Simulation summary

Ni2YGe2 (#139) by r²SCAN → NN Ni–Ge separation 2.34 Å, NN Y–Ge separation 3.13 Å
GaNb4Si (#124) by r²SCAN → modulus of elasticity in shear 109 GPa, modulus of elasticity in tension 273 GPa, Poisson's ratio σ 0.26, density 7.80 g/cm^3, bulk modulus B 188 GPa, universal anisotropy index A^U 0.22